With r2SCAN with HSE06 band edges, we obtain for ZnS(110) contacted by CoSi$_{2}$ (remark: this method failed a lab check: a barrier's change between two contacts on one III–V crystal; this method failed a lab check: a barrier's change between two nitrides or other such compounds on Si or Ge) an n-type SBH of 1.52 eV and a p-type SBH of 1.84 eV.
Calculations on P63/mmc Ti(0001) on F-43m AlP(111)A with r2SCAN+rVV10 with HSE06 band edges (remark: this method failed a lab check: a barrier's change between two metals on one substrate) yield an n-type SBH of 0.53 eV and a p-type SBH of 1.74 eV.
Calculations on GaAs(110) contacted by ZrSi$_{2}$ with r2SCAN with HSE06 band edges (remark: this method failed a lab check: a barrier's change between two contacts on one III–V crystal; this method failed a lab check: a barrier's change between two nitrides or other such compounds on Si or Ge) yield an n-type SBH of 0.648 eV and a p-type SBH of 0.577 eV.
Calculations on CoGa(110) [Pm$\bar{3}$m] on a MgF$_{2}$(110) [P4$_{2}$/mnm] substrate with r2SCAN+rVV10 with HSE06 band edges (remark: this method failed a lab check: a barrier's change between two metals on one substrate) yield an n-type SBH of 3.01 eV and a p-type SBH of 6.62 eV.